Fe₈CoNi (P3m1) by EAM (force field) → unit cell volume 116.8 Å³, number of formula units Z 1, volume per atom 11.68 Å³
BaSrLaRuO₆ (R3) by GGA-PBEsol (remark: not the ground state) → unit cell volume (hexagonal axes) 447.8 Å³, number of formula units Z 3